DFT (r2SCAN) gives 9R perovskite BaSiO3 a cell volume (hexagonal axes) of 533.0 Å³, a number of atoms in the cell of 45 and a volume per atom of 11.85 Å³.

r2SCAN+U gives ZrV2O6 (Aea2, #41) a cell volume (Z = 4) of 367.2 Å³.

PET-OMat-S (machine-learned potential) predicts that TaRh3 (P63/mmc, #194) has a unit-cell volume of 354.4 Å³, a number of formula units Z of 6 and a volume per atom of 14.77 Å³.

DFT (r2SCAN) predicts that rock-salt SnSe has a unit cell volume of 217.4 Å³ and a number of atoms in the cell of 8.

DFT (r2SCAN) gives Nd3Cu4Sn4 (Immm) a volume of the conventional unit cell of 479.6 Å³ and a number of atoms in the cell of 22.

DFT (r2SCAN) predicts that CaMnSn (P4/nmm) (remark: not the ground state) has a volume of the unit cell of 153.9 Å³ and a number of formula units Z of 2.

PET-MAD-S 1.6 (machine-learned potential) predicts that InGa4P2Sb3 (R3m, #160) has a cell volume V (hexagonal axes) of 793.7 Å³, a number of formula units Z of 3 and a volume per atom of 26.46 Å³.

DFT (r2SCAN) gives Ag2Ga (P2/m, #10) a unit cell volume (6 atoms) of 101.4 Å³.